Computed values

Pt₂Pd₂GeSi₃ (Pm), under -1.6% of biaxial strain in the (001) plane (on the ordered crystal's own axes) / r²SCAN / electronic density of states near the Fermi level (within about 0.4 eV): 0.276 states/eV per atom
orthorhombic TiNiSi (Pnma), +3% biaxial strain in the (001) plane, other dimensions held / WC / electronic density of states near the Fermi level (within about 0.4 eV): 0.599 states/eV per atom
rock-salt YS (Fm-3m) / GGA-PBE / electronic density of states near the Fermi level (within about 0.4 eV): 0.438 states/eV per atom
hafnium niobium nitride (HfNb₅N₆) (Cmmm) / GGA-PBEsol / electronic density of states near the Fermi level (within about 0.4 eV): 0.443 states/eV per atom
silver manganese arsenide (Ag₇MnAs₄) (P4̄2m), at 1 GPa / r²SCAN / electronic density of states near the Fermi level (within about 0.4 eV): 0.333 states/eV per atom / spin polarization near EF: 11.07 % / maximum local spin moment: 3.621 Bohr magnetons
molybdenum tungsten nitride (MoW₂N₃) (P31c) / r²SCAN / electronic density of states near the Fermi level (within about 0.4 eV): 0.532 states/eV per atom
IrPt₃ intermetallic (Pm3̄m) / GGA-PBEsol / electronic density of states near the Fermi level (within about 0.4 eV): 1.406 states/eV per atom / GH: 110.3 GPa / Young's modulus E in the Hill approximation: 296.3 GPa / maximum phonon frequency at Γ (simulation cell): 196.6 1/cm / enthalpy of mixing ΔH_mix with respect to pure Fm3̄m platinum and Fm3̄m iridium: 77.31 meV per atom / Poisson's ratio νH in the Hill approximation: 0.343
Ti₄CN₃ (Pm3̄m) / GGA-PBEsol / electronic density of states near the Fermi level (within about 0.4 eV): 0.373 states/eV per atom